DFT results

Formula, Space group, Method, Isotropic shear modulus [GPa], Isotropic Young's modulus [GPa], Isotropic Poisson's ratio, Elastic constant C11 [GPa], Elastic constant C12 [GPa], Elastic constant C13 [GPa]
LuMnO3, P63cm, optB88-vdW, 74.8, 195, 0.305, 226, 116, 127
CCsNS, "Pnma, #62", vdW-DF2, 5.17, 13.9, 0.346, 21.7, 8.1, 16.3